DFT results

With DFT-r2SCAN, we obtain for hexagonal Y2In in P6_3/mmc a heat capacity at constant volume (50 K) of 36.9 J/(mol K), a heat capacity at constant volume (100 K) of 60.6 J/(mol K), a heat capacity at constant volume (200 K) of 70.8 J/(mol K), a heat capacity at constant volume (298 K) of 72.9 J/(mol K), a heat capacity at constant volume (600 K) of 74.4 J/(mol K) and a heat capacity at constant volume (1000 K) of 74.7 J/(mol K).

Calculations on monoclinic MgPSe2S in C2/m with r2SCAN+rVV10 yield a heat capacity at constant volume (50 K) of 29.5 J/(mol K), a heat capacity at constant volume (100 K) of 64.5 J/(mol K), a heat capacity at constant volume (200 K) of 97.5 J/(mol K), a heat capacity at constant volume (298 K) of 110.0 J/(mol K), a heat capacity at constant volume (600 K) of 120.5 J/(mol K) and a heat capacity at constant volume (1000 K) of 123.0 J/(mol K).